Simulation summary

| Crystal | Symmetry | Case | Method | Pair binding energy for S$_{C}^{••}$ + Sc$_{Si}$′ → (S$_{C}$-Sc$_{Si}$)$^{•}$ (> 0 is attractive) [eV] |
|---|---|---|---|---|
| 4H-carborundum | No. 186 | defect pair of a Sc dopant on a Si site and a S dopant on a C site | DFT-HSE06 | 1.55 |